Computed values

We ran r2SCAN on BaIrGa3 (space group P-1) and found that its distance between the nearest iridium and gallium atoms is 2.35 Å, its shortest Ga–Ga distance is 2.51 Å and its distance between the nearest barium and gallium atoms is 3.39 Å.
We ran r2SCAN on AuSc4Se2S (space group P2/m) and found that its distance between the nearest scandium and sulfur atoms is 2.66 Å, its distance between the nearest gold and scandium atoms is 2.70 Å and its distance between the nearest scandium and selenium atoms is 2.74 Å.
When Cr6MnFe (space group P4/mmm) is calculated with r2SCAN, the shortest Cr–Cr distance is 2.54 Å, the distance between the nearest chromium and iron atoms is 2.54 Å and the distance between the nearest chromium and manganese atoms is 2.56 Å.
We ran r2SCAN on Mg2ZrZn (space group Pmma) and found that its distance between the nearest magnesium and zinc atoms is 2.75 Å, its shortest Mg–Mg distance is 2.93 Å and its distance between the nearest zirconium and zinc atoms is 2.94 Å.
We ran r2SCAN on Na2LaNpS4 (space group P2/m) and found that its distance between the nearest neptunium and sulfur atoms is 2.83 Å, its distance between the nearest lanthanum and sulfur atoms is 2.89 Å and its distance between the nearest sodium and sulfur atoms is 2.95 Å.
We ran r2SCAN on Co2PtSn4 (space group R-3m) and found that its distance between the nearest cobalt and tin atoms is 2.57 Å and its distance between the nearest cobalt and platinum atoms is 2.66 Å.
When K7SrY2B15O30 (space group R32) is calculated with r2SCAN, the distance between the nearest boron and oxygen atoms is 1.33 Å, the distance between the nearest yttrium and oxygen atoms is 2.21 Å, the distance between the nearest strontium and oxygen atoms is 2.53 Å and the distance between the nearest potassium and oxygen atoms is 2.73 Å.
When VCrZn4 (space group F-43m) is calculated with r2SCAN, the shortest Zn–Zn distance is 2.47 Å, the distance between the nearest chromium and zinc atoms is 2.89 Å and the distance between the nearest vanadium and zinc atoms is 2.89 Å.